TaWNi3Cu (R3m) | DFT-LDA | unit cell volume (hexagonal axes, 18 atoms): 216.8 Å³
TaTiO4 (P-421m) | MACE-MPA-0 (machine-learned potential) | unit cell volume: 137.8 Å³ | number of atoms in the cell: 12
Zr2SnSiO8 (Imm2) | GGA-PBEsol | unit cell volume (24 atoms): 271.3 Å³ | volume per atom: 11.31 Å³
VCrO2F2 (C2/c) | PBE+U | unit cell volume (Z = 4): 347.5 Å³
BN (P63/mmc) | r²SCAN+rVV10 | unit cell volume (Z = 2): 37.88 Å³ | volume per atom: 9.470 Å³
SrIrO3 (R-3) | r2SCAN meta-GGA | unit cell volume (hexagonal axes, Z = 6): 417.0 Å³
CsRbLi4P2 (Pmm2) | r2SCAN meta-GGA | unit cell volume: 194.8 Å³ | number of formula units Z: 1
Sr2CoO3Cl (P21/m) | r²SCAN+U | unit cell volume: 219.7 Å³ | number of atoms in the cell: 14 | volume per atom: 15.69 Å³
Ge3N4 (I-43d) | PET-OMAD-S (machine-learned potential) | unit cell volume (Z = 4): 315.8 Å³
SrTiF6 (I4/m) | r2SCAN meta-GGA | unit cell volume (Z = 2): 310.9 Å³
Cs4Y3ScTe8 (R-3m) | r²SCAN+rVV10 | unit cell volume (hexagonal axes, 48 atoms): 1827 Å³ | volume per atom: 38.06 Å³
SrMgAu5 (I-4m2) | r2SCAN meta-GGA | unit cell volume (14 atoms): 282.5 Å³
rock-salt PbTe (Fm-3m) | DFT-LDA | unit cell volume: 257.6 Å³ | number of atoms in the cell: 8
Mg2AsI (P3m1) | PET-OMat-S (machine-learned potential) | unit cell volume (4 atoms): 109.1 Å³
Pd5AuIn2 (I4/mmm) | GGA-PBEsol | unit cell volume (16 atoms): 255.4 Å³
TiTlBr6 (R-3) | r2SCAN meta-GGA | unit cell volume (hexagonal axes, 24 atoms): 735.2 Å³
SrTiO3 (Amm2) | GGA-PBE | unit cell volume (10 atoms): 123.2 Å³ | volume per atom: 12.32 Å³
CdBe4SSe4 (Imm2) | GGA-PBEsol | unit cell volume (Z = 2): 362.5 Å³
Sb5Se8 (F-43m) | r²SCAN+rVV10 | unit cell volume (52 atoms): 1615 Å³ | volume per atom: 31.05 Å³
1T-TaS2 (P-3m1) | r²SCAN+rVV10 | unit cell volume (Z = 1): 58.38 Å³ | volume per atom: 19.46 Å³
ordered Ga0.8Al0.2P0.4Sb0.6 (P1) | GGA-PBE | unit cell volume: 259.6 Å³ | number of atoms in the cell: 10 | volume per atom: 25.96 Å³
InO (I4/mmm) | PET-OMat-S+D3(BJ) (machine-learned potential) | unit cell volume: 148.6 Å³ | number of formula units Z: 4
InAuO2 (P63/mmc) | SCAN | unit cell volume (Z = 2): 117.4 Å³ | volume per atom: 14.68 Å³
Ag2Ni3Sn2 (C2/m) | PET-OMat-S (machine-learned potential) | unit cell volume (14 atoms): 245.0 Å³
TaWRu6 (P4/mmm) | GGA-PBEsol | unit cell volume (Z = 1): 112.9 Å³ | volume per atom: 14.11 Å³
Y(SH)S (P21/m) | r2SCAN meta-GGA | unit cell volume (Z = 2): 153.4 Å³
Sn3S5Se (Cm) | PET-MAD-S 1.6+D3(BJ) (machine-learned potential) | unit cell volume (18 atoms): 421.6 Å³ | volume per atom: 23.42 Å³
LiVTe2 (P63/mmc) | SevenNet-l3i5 (machine-learned potential) | unit cell volume (8 atoms): 186.2 Å³
Pb2TaO4 (I4/mmm) | r2SCAN meta-GGA | unit cell volume: 213.6 Å³ | number of atoms in the cell: 14
chalcopyrite CuAlTe2 | GGA-PBE | unit cell volume (Z = 4): 450.1 Å³
In5Cr3O12 (I213) | HSE06 hybrid DFT | unit cell volume: 940.8 Å³ | number of atoms in the cell: 80 | volume per atom: 11.76 Å³
Ga2PAs (Cm) | GGA-PBEsol | unit cell volume: 341.1 Å³ | number of formula units Z: 4 | volume per atom: 21.32 Å³